- inverse Heusler AlCoMn2: DFT (PBEsol) (remark: doubtful) magnetic moment 2.0 μB per formula unit
- Er6MnTe2 in P-62m: r2SCAN meta-GGA (remark: 4f moments left out) magnetic moment 0.94 μB per formula unit
- As2STe2 in P21/c: r²SCAN+rVV10 magnetic moment 0.00 μB per formula unit
- PbS4Tl2Zr in C2/c: r2SCAN meta-GGA magnetic moment 0.00 μB per formula unit